Mn3O2(BO3) (space group No. 55); r2SCAN+U; n-type DOS effective mass 4.3 m₀; CB effective density of states at 300 K 2.2e+20 per cm³; gap to the next-higher conduction band in the same spin channel 0.00 eV; hole eff. mass 11 m₀; m_dh* 9.9 m₀; effective density of states in the valence band at 300 K 7.8e+20 per cm³
Na2SrCeBr8 (space group No. 10); r2SCAN+rVV10; n-type DOS effective mass 32 m₀; CB effective density of states at 300 K 4.6e+21 per cm³; ΔE to next CB 0.13 eV; hole eff. mass 7.4 m₀; m_dh* 10 m₀; effective density of states in the valence band at 300 K 8e+20 per cm³
NaAgMnI4 (space group No. 82); r2SCAN+U+rVV10; n-type DOS effective mass 0.19 m₀; CB effective density of states at 300 K 2e+18 per cm³; gap to the next-higher conduction band in the same spin channel 1.22 eV; energy separation to the opposite-spin conduction band minimum 0.22 eV; hole eff. mass 1.7 m₀; m_dh* 2.2 m₀
ZnVP2O7 (space group No. 14); r2SCAN+U; n-type DOS effective mass 0.53 m₀; CB effective density of states at 300 K 9.7e+18 per cm³; gap to the next-higher conduction band in the same spin channel 1.23 eV; m_dh* 32 m₀; effective density of states in the valence band at 300 K 4.6e+21 per cm³; splitting between the top valence band and the next same-spin band 0.00 eV
AlSeCl7 (space group No. 1); r2SCAN+rVV10; n-type DOS effective mass 12 m₀; CB effective density of states at 300 K 1.1e+21 per cm³; ΔE to next CB 0.02 eV; hole eff. mass 33 m₀; m_dh* 20 m₀; effective density of states in the valence band at 300 K 2.3e+21 per cm³
Cs2Y2USe6 (space group No. 12); r2SCAN+rVV10; n-type DOS effective mass 8.5 m₀; CB effective density of states at 300 K 6.2e+20 per cm³; gap to the next-higher conduction band in the same spin channel 0.01 eV; hole eff. mass 9.5 m₀; m_dh* 8.3 m₀; effective density of states in the valence band at 300 K 6e+20 per cm³
Bi3AuO6 (space group No. 10); r²SCAN; n-type DOS effective mass 1.5 m₀; CB effective density of states at 300 K 4.4e+19 per cm³; ΔE to next CB 1.58 eV; hole eff. mass 2.0 m₀; m_dh* 5.4 m₀; effective density of states in the valence band at 300 K 3.1e+20 per cm³
KN5 (space group No. 62); r²SCAN; n-type DOS effective mass 16 m₀; CB effective density of states at 300 K 1.5e+21 per cm³; ΔE to next CB 0.00 eV; hole eff. mass 6.1 m₀; m_dh* 7.9 m₀; effective density of states in the valence band at 300 K 5.6e+20 per cm³
1T-ZrS2 (space group P-3m1); r2SCAN+rVV10; n-type DOS effective mass 2.1 m₀; CB effective density of states at 300 K 7.7e+19 per cm³; ΔE to next CB 2.15 eV; hole eff. mass 0.81 m₀; m_dh* 2.9 m₀; effective density of states in the valence band at 300 K 1.2e+20 per cm³
Ca3Si2As4 (space group No. 14); r²SCAN; n-type DOS effective mass 1.4 m₀; CB effective density of states at 300 K 4e+19 per cm³; ΔE to next CB 0.00 eV; hole eff. mass 0.69 m₀; m_dh* 0.77 m₀; effective density of states in the valence band at 300 K 1.7e+19 per cm³
Ni2Fe3V(PO4)6 (space group R3); r2SCAN+U; n-type DOS effective mass 19 m₀; CB effective density of states at 300 K 2.1e+21 per cm³; gap to the next-higher conduction band in the same spin channel 0.14 eV; energy separation to the opposite-spin conduction band minimum 0.01 eV; hole eff. mass 3.3 m₀; m_dh* 4.4 m₀
Ba3Ir(CN)3 (space group No. 176); r²SCAN; n-type DOS effective mass 0.70 m₀; CB effective density of states at 300 K 1.5e+19 per cm³; ΔE to next CB 0.58 eV; hole eff. mass 1.7 m₀; m_dh* 4.9 m₀; effective density of states in the valence band at 300 K 2.8e+20 per cm³
Bi2Ge3Te6 (space group R-3m); r2SCAN+rVV10; n-type DOS effective mass 1.2 m₀; CB effective density of states at 300 K 3.4e+19 per cm³; ΔE to next CB 0.00 eV; hole eff. mass 0.20 m₀; m_dh* 0.35 m₀; effective density of states in the valence band at 300 K 5.3e+18 per cm³
Ag2MnF6 (space group No. 147); r2SCAN+U; n-type DOS effective mass 2.4 m₀; CB effective density of states at 300 K 9.1e+19 per cm³; gap to the next-higher conduction band in the same spin channel 0.15 eV; energy separation to the opposite-spin conduction band minimum 1.21 eV; hole eff. mass 12 m₀; m_dh* 11 m₀
BaSr2Y2Cu2PtO10 (space group Cm); r²SCAN; n-type DOS effective mass 10 m₀; CB effective density of states at 300 K 8e+20 per cm³; gap to the next-higher conduction band in the same spin channel 0.92 eV; energy separation to the opposite-spin conduction band minimum 0.08 eV; hole eff. mass 5.9 m₀; m_dh* 4.4 m₀
Tl2TiI4Br2 (space group C2/m); r2SCAN+rVV10; n-type DOS effective mass 1.9 m₀; CB effective density of states at 300 K 6.4e+19 per cm³; ΔE to next CB 0.13 eV; hole eff. mass 0.91 m₀; m_dh* 1.9 m₀; effective density of states in the valence band at 300 K 6.7e+19 per cm³
Rb2PaU2Se6 (space group No. 12); r2SCAN+rVV10; n-type DOS effective mass 0.98 m₀; CB effective density of states at 300 K 2.4e+19 per cm³; gap to the next-higher conduction band in the same spin channel 0.09 eV; energy separation to the opposite-spin conduction band minimum 0.46 eV; hole eff. mass 5.3 m₀; m_dh* 10 m₀
Rb5Te3 (space group No. 87); r2SCAN+rVV10; n-type DOS effective mass 3.3 m₀; CB effective density of states at 300 K 1.5e+20 per cm³; ΔE to next CB 2.99 eV; hole eff. mass 5.2 m₀; m_dh* 4.1 m₀; effective density of states in the valence band at 300 K 2.1e+20 per cm³
BaLaAgTe3 (space group No. 63); r2SCAN+rVV10; n-type DOS effective mass 0.75 m₀; CB effective density of states at 300 K 1.6e+19 per cm³; ΔE to next CB 0.20 eV; hole eff. mass 0.72 m₀; m_dh* 0.90 m₀; effective density of states in the valence band at 300 K 2.1e+19 per cm³
KAg3Se2 (space group No. 12); r²SCAN; n-type DOS effective mass 0.16 m₀; CB effective density of states at 300 K 1.6e+18 per cm³; ΔE to next CB 1.23 eV; hole eff. mass 0.75 m₀; m_dh* 2.1 m₀; effective density of states in the valence band at 300 K 7.9e+19 per cm³
K2BaSiTe4 (space group No. 121); r2SCAN+rVV10; n-type DOS effective mass 0.40 m₀; CB effective density of states at 300 K 6.2e+18 per cm³; ΔE to next CB 1.41 eV; hole eff. mass 0.86 m₀; m_dh* 0.89 m₀; effective density of states in the valence band at 300 K 2.1e+19 per cm³
Mg2SnO4 (space group No. 91); r²SCAN; n-type DOS effective mass 0.35 m₀; CB effective density of states at 300 K 5.1e+18 per cm³; ΔE to next CB 1.94 eV; hole eff. mass 2.7 m₀; m_dh* 5.3 m₀; effective density of states in the valence band at 300 K 3.1e+20 per cm³
Fr2PdP2 (space group No. 63); r2SCAN+rVV10; n-type DOS effective mass 1.7 m₀; CB effective density of states at 300 K 5.4e+19 per cm³; ΔE to next CB 0.44 eV; hole eff. mass 1.1 m₀; m_dh* 2.1 m₀; effective density of states in the valence band at 300 K 7.6e+19 per cm³
Cs2NpAt6 (space group No. 225); r2SCAN+rVV10; n-type DOS effective mass 5.9 m₀; CB effective density of states at 300 K 3.6e+20 per cm³; gap to the next-higher conduction band in the same spin channel 0.00 eV; hole eff. mass 1.3 m₀; m_dh* 3.5 m₀; effective density of states in the valence band at 300 K 1.7e+20 per cm³
As2O3 (space group No. 86); r2SCAN+rVV10; n-type DOS effective mass 1.6 m₀; CB effective density of states at 300 K 5.1e+19 per cm³; ΔE to next CB 0.00 eV; hole eff. mass 3.5 m₀; m_dh* 7.9 m₀; effective density of states in the valence band at 300 K 5.6e+20 per cm³
K2B6H6 (space group No. 225); r²SCAN; n-type DOS effective mass 2.3 m₀; CB effective density of states at 300 K 8.7e+19 per cm³; ΔE to next CB 0.50 eV; hole eff. mass 5.6 m₀; m_dh* 19 m₀; effective density of states in the valence band at 300 K 2.1e+21 per cm³
farringtonite-type Co3(PO4)2 (space group P21/c); r2SCAN+U; n-type DOS effective mass 18 m₀; CB effective density of states at 300 K 1.9e+21 per cm³; gap to the next-higher conduction band in the same spin channel 0.00 eV; hole eff. mass 8.2 m₀; m_dh* 7.3 m₀; effective density of states in the valence band at 300 K 5e+20 per cm³
NiCO4 (space group No. 4); r2SCAN+U; n-type DOS effective mass 8.2 m₀; CB effective density of states at 300 K 5.9e+20 per cm³; gap to the next-higher conduction band in the same spin channel 0.00 eV; energy separation to the opposite-spin conduction band minimum 1.54 eV; hole eff. mass 11 m₀; m_dh* 14 m₀
Cu2ZnO3 (space group No. 59); r²SCAN; n-type DOS effective mass 8.6 m₀; CB effective density of states at 300 K 6.4e+20 per cm³; gap to the next-higher conduction band in the same spin channel 0.00 eV; hole eff. mass 1.6 m₀; m_dh* 5.3 m₀; effective density of states in the valence band at 300 K 3.1e+20 per cm³
KInSe2 (space group No. 15); r2SCAN+rVV10; n-type DOS effective mass 0.25 m₀; CB effective density of states at 300 K 3.1e+18 per cm³; ΔE to next CB 0.55 eV; hole eff. mass 2.3 m₀; m_dh* 5.6 m₀; effective density of states in the valence band at 300 K 3.3e+20 per cm³
LaAgZnAs2 (space group No. 156); r²SCAN; n-type DOS effective mass 0.28 m₀; CB effective density of states at 300 K 3.6e+18 per cm³; ΔE to next CB 0.96 eV; hole eff. mass 0.30 m₀; m_dh* 0.64 m₀; effective density of states in the valence band at 300 K 1.3e+19 per cm³
KNaCoO3 (space group C2/c); r2SCAN+U; n-type DOS effective mass 5.1 m₀; CB effective density of states at 300 K 2.9e+20 per cm³; gap to the next-higher conduction band in the same spin channel 0.75 eV; hole eff. mass 5.0 m₀; m_dh* 9.9 m₀; effective density of states in the valence band at 300 K 7.9e+20 per cm³